DFT results

With r2SCAN+rVV10, we obtain for triclinic C<sub>8</sub>H<sub>6</sub>O<sub>2</sub>N<sub>2</sub>S<sub>4</sub> (space group No. 2) an E_above_hull of 214 meV atom⁻¹, an E<sub>coh</sub> per atom of 4.85 eV/atom and a crystallographic density D<sub>x</sub> of 1.82 g/cc.